DFT results

Th3Si4 (space group No. 71), (100) surface plane by r2SCAN meta-GGA => work function 3.16 eV
Cs3CePu2S6 (space group No. 12) by r2SCAN+rVV10 => number of electrons in occupied 5p states per Cs atom 5.9, VBM-referenced center of mass of the occupied Cs 5p partial DOS -9.70 eV, number of electrons in occupied 5d states per Ce atom 1.7, number of electrons in occupied 4f states per Ce atom 1.2, VBM-referenced center of mass of the occupied Ce 4f partial DOS -0.26 eV, number of electrons in occupied 6d states per Pu atom 2.0
FeNi12Sn3 (space group No. 123) by r2SCAN meta-GGA => magnetic moment 0.38 Bohr magnetons per atom
MnGeCl4 (space group No. 12), freestanding sheet, thickness 1 layer by DFT-LDA => cleaving energy 0.22 J m-2
LiTlHPO3 (space group No. 5), nitrogen dopant on an oxygen site, Wyckoff position 4c at (0.15, 0.56, 0.59) by r2SCAN+rVV10 with HSE06 band edges (remark: further charges may be stable) => number of unpaired electrons (q = +1) 0.00, number of unpaired electrons (q = 0) 1, number of unpaired electrons (q = -1) 0.00
VO(HPO4)·2H2O (space group P21/c) by HSE06 hybrid DFT => theoretical band gap 3.55 eV
CsW3Cl9 (space group P-3) by r2SCAN+U+rVV10 => high-frequency edge of the phonon DOS 339 cm⁻¹, phonon band center 179 cm⁻¹, Debye characteristic temperature from the first moment of the phonon spectrum 344 K, width of the largest phonon bandgap 92 cm⁻¹, zero-point vibrational energy 33.3 meV/atom, specific heat at constant volume at 298 K 0.299 kJ/(kg K)
KSb(PO4)2 (space group No. 148), at T = 300 K by r2SCAN meta-GGA => median speed of the phonons responsible for heat conduction along the easiest heat-flow direction 2.1 km s⁻¹, median lifetime of phonons carrying heat along the best-conducting direction 3.4 ps